Calculated properties

Ni2SbAsO6 (Cmcm, no. 63) by PBE+U => net magnetic moment 0.00 μB/formula unit
Ti3V2N5 (P2/c, no. 13) by r2SCAN => total magnetic moment 0.00 μB per formula unit
LaVO3 (C2/m) by r2SCAN => total magnetic moment 0.00 μB per formula unit
La24OTe45I (Cm, no. 8) by r2SCAN => net moment 0.00 μB/formula unit
CuCd(SeO3)2 (P2_1/c, no. 14) by PBE0 (remark: in its own antiferromagnetic order) => magnetic moment 0.00 μB/formula unit
Pb7BeSn24Te32 (R3m, no. 160) by r2SCAN => total magnetic moment 0.00 μB per formula unit
In2WN4 (R-3, no. 148) by r2SCAN => net moment per formula unit 0.00 μB
Hf2VSSe5 (P3m1) by MS2 (remark: another spin order may be lower) => magnetic moment per formula unit 1.09 μB
GeO2 (I-4, no. 82) by PBE => total magnetic moment 0.00 μB per formula unit
LaScRu2O6 (R3, no. 146) by MN15-L (remark: another spin order may be lower) => magnetic moment 2.0 μB per formula unit
spinel CoCr2O4 (Fd-3m, no. 227) by r²SCAN+U => net magnetic moment 3.00 μB/formula unit
Fe2Mo2O7 (Fdd2, no. 43) by r2SCAN => total magnetic moment 0.00 μB per formula unit